Calculated properties

AuPt [R-3m] was studied in r2SCAN, where its volume of the unit cell (hexagonal axes) equals 98.05 Å³ and its number of formula units Z equals 3.
Within MEAM (force field), α-W is found to have a cell volume of 31.67 Å³, a number of atoms in the cell of 2 and a volume per atom of 15.84 Å³.
Within r²SCAN+rVV10, TaGa<sub>2</sub>Te<sub>5</sub> [Amm2] is found to have a unit cell volume of 439.0 Å³ and a number of atoms in the cell of 16.
CaMgIn [P4/nmm] was studied in r2SCAN, where its volume of the unit cell (6 atoms) equals 167.6 Å³ and its volume per atom equals 27.94 Å³.
SnCoNb [F-43m] was studied in r2SCAN, where its unit cell volume equals 208.6 Å³ and its number of atoms in the cell equals 12.
Within r2SCAN, WNa<sub>3</sub>O<sub>4</sub> [I-42m] is found to have a cell volume (Z = 2) of 238.6 Å³.
MgS [I-43m] was studied in HSEsol, where its unit cell volume equals 449.1 Å³ and its number of formula units Z equals 8.
Hf<sub>3</sub>S<sub>4</sub>Se<sub>2</sub> [P3m1] was studied in PET-MAD-S 1.6+D3(BJ) (machine-learned potential), where its volume of the unit cell equals 208.8 Å³ and its number of formula units Z equals 1.
WNb<sub>3</sub>O<sub>8</sub> [Cmmm] was studied in CHGNet 0.3.0 (machine-learned potential) (remark: doubtful: it relaxed to a cell whose proportions differ from the given one's by over 8%), where its cell volume V (Z = 2) equals 299.4 Å³ and its volume per atom equals 12.48 Å³.
Within r2SCAN, Sn<sub>2</sub>GaBiO<sub>8</sub> [Immm] is found to have a volume of the unit cell of 286.8 Å³ and a number of atoms in the cell of 24.
Within vdW-DF3-opt2, PbPd [Cmcm] is found to have a unit-cell volume (Z = 4) of 176.7 Å³.
RuSrBa<sub>2</sub>S<sub>6</sub> [R-3] was studied in MACE-MPA-0 (machine-learned potential), where its cell volume (hexagonal axes) equals 792.5 Å³ and its number of formula units Z equals 3.
Within MACE-MPA-0 (machine-learned potential), Pd<sub>6</sub>CoMn [P4/mmm] is found to have a volume of the conventional unit cell of 120.3 Å³ and a number of atoms in the cell of 8.
CaZrBi [I4/mmm] was studied in r²SCAN+rVV10, where its unit cell volume equals 332.5 Å³ and its number of atoms in the cell equals 12.
Within r²SCAN+D3(BJ), BiSb3P4Te4 [P1] is found to have a conventional cell volume (12 atoms) of 380.0 Å³.
Within rigid-ion Morse (force field), monoclinic ZrO2 [P21/c] is found to have a unit cell volume (12 atoms) of 141.6 Å³.
Ti3HfO [Pm-3m] was studied in HSE06, where its cell volume (Z = 1) equals 75.09 Å³.
Within r2SCAN, Cu<sub>2</sub>HfSi<sub>2</sub> [I4/mmm] is found to have a unit cell volume (Z = 2) of 140.2 Å³ and a volume per atom of 14.02 Å³.
AgSrBa<sub>2</sub> [Pnma] was studied in MACE-MPA-0 (machine-learned potential), where its conventional cell volume equals 752.2 Å³, its number of formula units Z equals 4 and its volume per atom equals 47.01 Å³.
Within r²SCAN+rVV10, K3TaMn2P4 [Cm] is found to have a cell volume of 501.0 Å³, a number of atoms in the cell of 20 and a volume per atom of 25.05 Å³.
Al<sub>4</sub>Ga<sub>4</sub>SiGe<sub>3</sub>O<sub>20</sub> [P1] was studied in r2SCAN, where its conventional cell volume equals 372.2 Å³ and its number of formula units Z equals 1.
AuMnCl<sub>5</sub> [I4] was studied in r²SCAN+U, where its volume of the unit cell equals 516.7 Å³ and its number of formula units Z equals 2.
Within vdW-DF, Cd<sub>3</sub>CaO<sub>4</sub> [Pm-3m] is found to have a volume of the conventional unit cell (8 atoms) of 114.3 Å³.
FeLaCaH<sub>5</sub> [Imm2] was studied in r2SCAN, where its unit cell volume equals 183.5 Å³ and its number of atoms in the cell equals 16.